DFT results

PBEsol run on BeCd3O4 (P3m1, No. 156) finished: unit-cell volume = 109.8 Å³, number of atoms in the cell = 8, volume per atom = 13.72 Å³
r2SCAN+rVV10 run on (O2)PtF6 (R-3) finished: unit cell volume (hexagonal axes) = 1443 Å³, number of formula units Z = 12
HSE06+D3 run on YPdSb (F-43m) finished: volume of the conventional unit cell (Z = 4) = 268.3 Å³
r²SCAN run on NdAg3Te3 (R-3, No. 148) finished: unit cell volume (hexagonal axes, 42 atoms) = 1204 Å³
r2SCAN+rVV10 run on Rh3IrIn4 (Im-3m, No. 229) finished: unit cell volume = 261.9 Å³, number of atoms in the cell = 16
LAK run on ZnLa2SiO6 (R-3) finished: unit cell volume (hexagonal axes, 30 atoms) = 347.6 Å³
r²SCAN run on HfBeAs (P63/mmc, No. 194) finished: volume of the unit cell (Z = 2) = 88.20 Å³, volume per atom = 14.70 Å³
PBE run on Sr2NbTiO6 (I4/m) finished: unit-cell volume = 256.5 Å³, number of atoms in the cell = 20
RPBE run on beta-CoGa finished: unit cell volume (Z = 1) = 24.60 Å³
r2SCAN+U+rVV10 run on CsMgCo2Br8 (P-1, No. 2) finished: unit-cell volume (12 atoms) = 355.9 Å³
PBEsol run on NbCr6Mo (P4/mmm, No. 123) finished: conventional cell volume (Z = 1) = 99.67 Å³
PBE+SOC run on indium antimonide-I finished: cell volume V = 292.6 Å³, number of atoms in the cell = 8
PBEsol run on fluorite-type PtAl2 (Fm-3m) finished: volume of the conventional unit cell = 205.9 Å³, number of atoms in the cell = 12
PBE run on NbMnAs5 (Pnma) finished: unit cell volume (Z = 4) = 516.0 Å³
HSEsol run on LiBiSe2 (Fd-3m, No. 227) finished: unit cell volume = 1496 Å³, number of formula units Z = 16
PBEsol run on Cs3RbO2 (Pn-3m, No. 224) finished: cell volume V = 342.7 Å³, number of formula units Z = 2
PET-OMat-S (machine-learned potential) run on Pb2Sn2S2TeSe (Pm) finished: cell volume V (8 atoms) = 232.6 Å³, volume per atom = 29.08 Å³
rev-vdW-DF2 run on Bi4SeTe5 (C2/m, No. 12) finished: unit cell volume = 676.2 Å³, number of formula units Z = 2
PBEsol run on Rb2WCl6 (Fm-3m, No. 225) finished: conventional cell volume (Z = 4) = 953.7 Å³
PBEsol run on ferroelectric LiNbO3 (R3c) finished: unit-cell volume (hexagonal axes) = 315.2 Å³, number of atoms in the cell = 30
PET-OMAD-S (machine-learned potential) run on KCuSiC (P4mm, No. 99) finished: cell volume (4 atoms) = 107.3 Å³
optB86b-vdW run on WHfTe4 (P3m1) finished: unit cell volume = 165.2 Å³, number of formula units Z = 1
HISS run on TiRu3 (Pm-3m, No. 221) finished: conventional cell volume (Z = 1) = 54.44 Å³
HSEsol run on Y2SiTe (P4/mmm, No. 123) finished: conventional cell volume (4 atoms) = 105.0 Å³
r2SCAN+SOC run on BaSrGa2Sn2 (P4mm, No. 99) finished: volume of the unit cell = 185.7 Å³, number of formula units Z = 1
r²SCAN run on Sr4TeSe3 (R-3m) finished: volume of the conventional unit cell (hexagonal axes) = 779.6 Å³, number of atoms in the cell = 24, volume per atom = 32.48 Å³
r2SCAN+U run on Rb4Pu3O10 (P21/c, No. 14) finished: unit cell volume (34 atoms) = 587.9 Å³
PBEsol run on BiGaO3 (R-3c) finished: unit cell volume (hexagonal axes, 30 atoms) = 347.8 Å³
optB88-vdW run on triclinic copper tungstate finished: volume of the unit cell = 136.3 Å³, number of atoms in the cell = 12
r²SCAN run on InAl3As2Sb2 (Cm, No. 8) finished: volume of the unit cell (16 atoms) = 438.1 Å³
r2SCANh run on Ra2AcNbO6 (C2/m) finished: unit cell volume (Z = 2) = 345.0 Å³, volume per atom = 17.25 Å³
PET-OMAD-S (machine-learned potential) run on CoSbS (P213) finished: volume of the conventional unit cell = 191.0 Å³, number of atoms in the cell = 12